First-principles data

Q: What does r2SCAN meta-GGA give for Nb₃Mn intermetallic (space group No. 71)?
A: The mean atomic volume is 16.1 Å³ per atom.